Within r²SCAN+U, O$_9$Sr$_3$Ta$_2$Ti (C2/m, no. 12) is found to have a mean Bader basin volume (Sr) of 16.4 Å³, a mean Bader basin volume (Ti) of 7.9 Å³, a mean Bader basin volume (Ta) of 9.2 Å³ and a mean Bader basin volume (O) of 13.2 Å³.

Within evGW0@r²SCAN, Cd$_3$LiO$_4$Rb (Cm, no. 8) (-0.5% [010] uniaxial strain) is found to have a computed smallest direct gap of 1.993 eV.

Within r²SCAN with HSE06 band edges, a Zr-for-La substitution (ZrLa) in La$_2$O$_4$SeSi (Pbcm, no. 57) (Wyck. 4d, x/a = 0.38, y/b = 0.54, z/c = 0.25) is found to have a transition level above valence band (-2/-3) of 3.39 eV and a transition level below conduction band (-2/-3) of 0.37 eV.

Within r²SCAN+rVV10, PdAs$_2$(100) on a CdZnTe$_2$(100) [zincblende (110)] substrate (remark: this method failed a lab check: work of separation) is found to have a work of separation of 0.659 J/m².